Calculated properties

r2SCAN+rVV10 predicts that ordered TiTe$_{0.5}$S$_{1.5}$ (Pm) has an elastic constant (C11) of 117 GPa, an elastic constant (C12) of 31.0 GPa, an elastic constant (C13) of 8.8 GPa, an elastic constant (C22) of 101 GPa, an elastic constant (C23) of 11.4 GPa and an elastic constant (C33) of 32.9 GPa.